- Ca2ScS3 (P-3m1): r²SCAN visible light transmittance of a 10 nm film 93 %, width of the hyperbolic region 0.62 eV, mean imaginary part of the interband dielectric function from 800 to 2500 nm 4.8
- Sc2ZrN3 (No. 71): r²SCAN visible light transmittance of a 10 nm film 94 %, width of the hyperbolic region 0.00 eV, mean imaginary part of the interband dielectric function from 800 to 2500 nm 0.80
- BaCu2Al (No. 194): r²SCAN visible light transmittance of a 10 nm film 51 %, width of the hyperbolic region 0.00 eV, mean imaginary part of the interband dielectric function from 800 to 2500 nm 19
- Ca2Cu2Ga (No. 71): r²SCAN visible light transmittance of a 10 nm film 39 %, width of the hyperbolic region 0.00 eV, mean imaginary part of the interband dielectric function from 800 to 2500 nm 40
- MgSc4S5 (No. 87): r²SCAN visible light transmittance of a 10 nm film 81 %, width of the hyperbolic region 0.00 eV, mean imaginary part of the interband dielectric function from 800 to 2500 nm 21
- Ca2NiIn3 (No. 25): r²SCAN visible light transmittance of a 10 nm film 29 %, width of the hyperbolic region 0.00 eV, mean imaginary part of the interband dielectric function from 800 to 2500 nm 26
- K2CaInSb2 (Ibam): r²SCAN+rVV10 visible light transmittance of a 10 nm film 50 %, width of the hyperbolic region 0.43 eV, mean imaginary part of the interband dielectric function from 800 to 2500 nm 4.2
- Ni5S4 (I-42m): r²SCAN visible light transmittance of a 10 nm film 41 %, width of the hyperbolic region 0.00 eV, mean imaginary part of the interband dielectric function from 800 to 2500 nm 42
- Sc3NbN4 (No. 65): r²SCAN visible light transmittance of a 10 nm film 76 %, width of the hyperbolic region 0.00 eV, mean imaginary part of the interband dielectric function from 800 to 2500 nm 4.4
- MgInAs (R-3m): r²SCAN+rVV10 visible light transmittance of a 10 nm film 17 %, width of the hyperbolic region 0.09 eV, mean imaginary part of the interband dielectric function from 800 to 2500 nm 4.3
- Ca3Ga2Si2 (Immm): r²SCAN visible light transmittance of a 10 nm film 28 %, width of the hyperbolic region 0.62 eV, mean imaginary part of the interband dielectric function from 800 to 2500 nm 9.2
- Ca2NiGa (No. 160): r²SCAN+rVV10 visible light transmittance of a 10 nm film 47 %, width of the hyperbolic region 0.00 eV, mean imaginary part of the interband dielectric function from 800 to 2500 nm 18
- Ba5Zn4In (No. 123): r²SCAN visible light transmittance of a 10 nm film 34 %, width of the hyperbolic region 0.00 eV, mean imaginary part of the interband dielectric function from 800 to 2500 nm 26
- SrCa2Ga2Si2 (No. 71): r²SCAN visible light transmittance of a 10 nm film 29 %, width of the hyperbolic region 0.41 eV, mean imaginary part of the interband dielectric function from 800 to 2500 nm 8.8
- KBa2Bi2O7 (I4mm): r²SCAN visible light transmittance of a 10 nm film 93 %, width of the hyperbolic region 0.85 eV, mean imaginary part of the interband dielectric function from 800 to 2500 nm 2.5
- Sr3Ca2Ag4 (No. 12): r²SCAN visible light transmittance of a 10 nm film 49 %, width of the hyperbolic region 0.00 eV, mean imaginary part of the interband dielectric function from 800 to 2500 nm 31
- CaScAu2 (No. 123): r²SCAN visible light transmittance of a 10 nm film 56 %, width of the hyperbolic region 0.00 eV, mean imaginary part of the interband dielectric function from 800 to 2500 nm 14